Computed values

Ba2Ti2SiO8 [Cm] / HSE / calculated band gap: 5.62 eV
Bi6 Nd1 Sr1 [Fm-3m] / PET-OMat / rise of pressure for each kelvin at fixed volume and 300 K by a learned potential: 4.52 MPa/K
H6 Th2 Zr1 [P-62m] / r²SCAN / density: 9.23 g/cm³ / energy above competing phases: 190 meV/atom / cohesive energy: 3.90 eV/atom / states at Fermi level: 0.36 per eV per atom
Al1 Ga1 N1 P1 [Cm], (010)-plane biaxial strain: -3%, cell clamped out of plane / GGA-PBEsol / hole mass (harmonic mean over directions): 0.314 m_e / mean in-plane stress, positive in tension: -8.811 GPa
Cl5 Cs2 Ni1 [P4/mmm], transition: Néel / PBE force theorem / Curie-Weiss temperature by the force theorem: -188 K / magnon bandwidth by the force theorem: 305 meV / magnon speed by the force theorem: 226.5 km/s
Na2MnO4 [Cmcm], double counting: following, kelvin: 600 / PBEsol+DMFT at 600 K, paramagnetic / gap of the paramagnet by DMFT: 0.0 eV / paramagnet's largest lasting local moment along one axis by DMFT: 0.9 μB / largest instantaneous local moment along one axis by DMFT: 1.91 μB
ε-MoO3, atomically thin sheet, 1 monolayer / vdW-DF-C09 / electron effective mass: 0.64 m_e
antifluorite Na2S, under biaxial strain of +2% in the (001) plane / HSE06@PBE / calculated band gap: 3.36 eV
Ag2 O6 Ta1 V1 [Pmc21] / r²SCAN / energy above competing phases: 56 meV/atom
Ba2SrV2O8 [C2/m] / r²SCAN / volume: 18.4 Å³/atom
Cl4 Na2 Pd1 [C2/m] / HSE / calculated least direct gap: 3.00 eV
Al1 N3 Sc2 [I4/mmm] / GGA-PBEsol / calculated band gap: 0.17 eV
RhSbP [P21/c] / r²SCAN / cohesive energy: 4.28 eV/atom / states at Fermi level: 0.156 per eV per atom
Cl6 Lu1 Y1 [R-3] / r²SCAN0 / calculated least direct gap: 7.36 eV / density: 3.58 g/cm³ / energy above competing phases: 19 meV/atom
Ga2 Li3 [R-3m], sheared by +5.4% between the [0001] and [11-20] axes / MACE-MPA-0 (machine-learned potential) / energy relative to the unstrained cell: 3.643 meV/atom / shear stress: 1.420 GPa
delta′-LiAl3, lattice fixed to that of ScAl3 / WC / calculated band gap: 0.00 eV
O4 Pb3 Sn1 [I4mm], atomically thin sheet, 1 monolayer / r²SCAN+rVV10 / cleavage energy: 0.42 J/m2
Th2Ni2In [P4/mbm] / r²SCAN+rVV10 / magnetic moment: 0.00 μB/atom
Ag11 Mn1 O2 [P-3m1] / r²SCAN / calculated band gap: 0.00 eV
ScVSi [P4/nmm] / r²SCAN / density: 4.14 g/cm³ / cohesive energy: 5.14 eV/atom / states at Fermi level: 0.499 per eV per atom
H5 Ta4 Zr1 [Cccm] / r²SCAN / magnetic moment: 0.00 μB/atom
ZrNbC2 [P4/nmm], 2 + 2 superlattice / GGA-PBEsol / resistivity at 300 K: 32.5 μΩ cm [measured: Zr0.5Nb0.5C (alloy, Fm-3m): resistivity 68 μΩ cm (before irradiation)]
Fe1 Ir3 [Cmmm] / r²SCAN / density: 19.00 g/cm³ / energy above competing phases: 7 meV/atom / cohesive energy: 6.62 eV/atom / states at Fermi level: 0.80 per eV per atom [measured: Fe1 Ir3 (chengdeite, Pm-3m): density 19.3 g/cm³ (X-ray density)]
NaCa2Rh2H9 [P-3m1] / GGA-PBEsol / volume: 9.6 Å³/atom